Calculated properties

According to r2SCAN with HSE06 band edges, PtGa2 on BAs(001) (remark: this method failed a lab check: a barrier's change between two contacts on one III–V crystal; this method failed a lab check: a barrier's change between two nitrides or other such compounds on Si or Ge) has an n-SBH of 1.38 eV and a p-SBH of 0.38 eV.

At the r2SCAN+rVV10 with HSE06 band edges level, monolayer ZrS3 on NiSi2(111) (remark: this method failed a lab check: a barrier's change between two contacts, against spectra) shows an n-SBH of 0.117 eV and a p-SBH of 1.907 eV.

At the r2SCAN with hybrid band edges level, amorphous Y0.9Ti0.1O0.94N0.4 on monolayer WSe2 (remark: a learned potential made the glass; this method failed its lab check) shows a ΔE$_{c}$ (insulator relative to the semiconductor) of 2.295 eV and a ΔE$_{v}$ (semiconductor relative to the insulator) of -0.026 eV.

According to r2SCAN with HSE06 band edges, MgEr on BAs(001) (remark: this method failed its lab check; 4f levels left out) has an n-SBH of 1.17 eV and a p-SBH of 0.59 eV.

At the r2SCAN+rVV10 with HSE06 band edges level, Zn(0001) on top of Na$_{3}$Sb(0001) (remark: this method failed a lab check: a barrier's change between two metals on one substrate) shows an n-SBH of 0.15 eV and a p-SBH of 0.74 eV.

According to r2SCAN+rVV10 with HSE06 band edges, P21/m MoTe2(001) on I41/amd LuVO4(100) (remark: this method failed a lab check: a barrier's change between two metals on one substrate) has an n-SBH of 0.853 eV and a p-SBH of 3.57 eV.

According to r2SCAN+rVV10 with HSE06 band edges, NiAl(110) on Ta3N5(011) (pseudobrookite structure) has an n-SBH of 0.12 eV.

According to r2SCAN+rVV10 with HSE06 band edges, NiSi$_{2}$(111) on top of cubic C(111) (remark: this method failed a lab check: a barrier's change between two metals on one substrate) has an n-SBH of 4.31 eV and a p-SBH of 0.99 eV.

At the r2SCAN+rVV10 with HSE06 band edges level, P-6m2 MoP(10-10) on P-421m AgYTe2(001) (remark: this method failed a lab check: a barrier's change between two metals on one substrate) shows an n-SBH of 0.89 eV and a p-SBH of 0.55 eV.

According to r2SCAN+rVV10 with HSE06 band edges, Ti$_{5}$Al$_{2}$C$_{3}$(0001) on top of MgSiN$_{2}$(010) (remark: this method failed a lab check: a barrier's change between two metals on one substrate) has an n-SBH of 2.31 eV and a p-SBH of 3.28 eV.

According to r2SCAN+rVV10 with HSE06 band edges, NbIr(110) on top of cubic CdSe(100) (remark: this method failed a lab check: a barrier's change between two metals on one substrate) has an n-SBH of 0.445 eV and a p-SBH of 0.945 eV.

At the r2SCAN with hybrid band edges level, amorphous Y0.6Er0.4O1.5 on SiGe (remark: a learned potential made the glass; this method failed its lab check; 4f levels left out) shows a ΔE$_{c}$ (insulator relative to the semiconductor) of 1.859 eV and a ΔE$_{v}$ (semiconductor relative to the insulator) of 2.867 eV.

At the r2SCAN+rVV10 with HSE06 band edges level, the Ru(10$\bar{1}$1)/ML PtTe$_{2}$ junction (remark: the sheet didn't stay whole; this method failed a lab check: a barrier's change between two contacts, against spectra) shows an n-SBH of 1.05 eV and a p-SBH of -0.396 eV.

According to r2SCAN with HSE06 band edges, Hf3Ge2 on Si(111) has an n-SBH of 0.168 eV and a p-SBH of 0.951 eV.

According to r2SCAN with HSE06 band edges, the GaSb(110)–WSi$_{2}$ interface (remark: this method failed a lab check: a barrier's change between two contacts on one III–V crystal; this method failed a lab check: a barrier's change between two nitrides or other such compounds on Si or Ge) has an n-SBH of 0.264 eV and a p-SBH of 0.273 eV.

At the DFT (r2SCAN) level, Ga in place of Si at the interface of NiSi2(110) on Si(110) (1.59×10¹⁴ per cm²) (remark: an idealized interface; this method failed its lab check) shows an electron Schottky barrier height of 0.34 eV and a p-type SBH of 0.44 eV.